According to r2SCAN meta-GGA, Mo₃CoB₃ in #63 has a heat of formation of -0.49 eV/atom. At the optB88-vdW level, YSc₃In₄ in #139 (remark: doubtful: it includes the strain energy of another functional's geometry) shows a heat of formation of -0.45 eV/atom.